Simulation summary

Zr$_3$La$_2$Si$_4$ (#14) by DFT-r2SCAN -> volume dependence of the magnetic moment, ∂ln m/∂ln V 11.4, hydrostatic bulk modulus 102 GPa
Zr4BN3 (Pm-3m), at 2 GPa by r2SCAN+SOC -> density of states within about 0.2 eV of the Fermi energy 0.298 states/eV per atom
cubic perovskite KTO by B3LYP -> Debye temperature θ$_D$ 613 K [measured: Debye temperature 594 K (cubic perovskite, from elastic constants, low-temperature limit)]
Ca2Ti3O8 (P63mc) by DFT-HSE06 -> calculated E$_g$ 4.17 eV
non-crystalline AgTeSe (atomic ratio Ag:Te:Se = 5:40:55) by r2SCAN with HSE06's shift (remark: a learned potential made the glass; this method failed a lab check: Tauc gap, between like materials) -> calculated optical band gap E$_g$ from the Tauc plot 0.696 eV
Au2(Se2O5)(SeO3)2 (C2/c), interstitial Cu by r2SCAN with HSE06 band edges (remark: further charges may be stable) -> E$_{ZPL}$ (electron capture, initial charge +2) 2.00 eV, d$_{FC}$ (electron capture, initial charge state +2) 0.58 eV, average phonon energy for electron capture in charge state +2 40 meV, free-to-bound emission peak (radiative electron capture, initial q = +2) 1.43 eV, FWHM at 300 K of the luminescence from electron capture by a centre of charge +2 0.44 eV
GeSiS$_3$ (#14), point defect Si$_{\mathrm{i}}$, at the chemical potential limit most favorable to the defect by r2SCAN+rVV10 with HSE06 band edges -> formation energy for E$_F$ in the middle of the band gap 3.00 eV
Pt$_4$NiBa$_2$Ge$_3$ (#115) by DFT-r2SCAN -> D(E$_F$) 0.53 per eV per atom
Ir$_3$S$_8$ (#148) by r2SCAN+rVV10 -> elongation of the Wulff polyhedron 1.11, flatness of the equilibrium crystal habit 1, fraction of the Wulff shape covered by the predominant {hkl} family 33 %, Wulff-averaged surface energy 1.125 J/m^2, nanoparticle formation energy (size 5 nm) -0.315 eV/atom, equilibrium crystal shape (ECS) sphericity Ψ 0.96
MnRuRhGa (F-43m) by DFT-r2SCAN -> abs. cross section per particle volume (small sphere in water, 400–700 nm) 11 μm²/μm³, abs. cross section per particle volume (small sphere in water, 700–1350 nm) 4.1 μm²/μm³
Hg2ZnO3 (Pc) by r2SCAN+rVV10 -> D$_{calc}$ 9.97 g/cm3, energy above the convex hull of competing phases 22 meV atom⁻¹, cohesion energy 2.78 eV/atom
TlFr$_4$Br$_5$ (#79) by r2SCAN+rVV10 -> formation energy per atom -1.72 eV/atom
PaY$_2$Rb$_2$S$_6$ (#12) by r2SCAN+rVV10 -> net magnetization 0.09 μB per atom
FeLi$_2$P$_2$O$_7$ (#15) by DFT-HSE06 -> highest Fe on-site moment magnitude within atom-centered spheres 3.44 Bohr magnetons
MgCd2Se2S (Cmc21) by r2SCAN+rVV10 shifted to the HSE06 gap -> RI (long-wavelength limit) 2.28, electronic dielectric constant 5.20, refractive index at 589 nm 2.44, birefringence Δn at long wavelengths 0.007, Δn(589 nm) 0.007, direct absorption onset at α = 1 μm⁻¹ 2.51 eV
SnAg$_2$Te$_2$S (#36), point defect v$_{\mathrm{Te}}$, at the chemical potential limit most favorable to the defect by r2SCAN+rVV10 with HSE06 band edges (remark: further charges may be stable) -> formation energy for E$_F$ in the middle of the band gap 0.87 eV